According to the RPA on formation and cohesion (on r2SCAN's orbitals), TaMgLaCaO6 in P2_1, monoclinic has a formation energy in the random phase approximation of -3.38 eV per atom.

According to r2SCAN meta-GGA, the (0 1 0) facet of orthorhombic-I ZrO2 (terminated by O over Zr, O and O, from the bulk band edges) has a surface IP of 7.70 eV.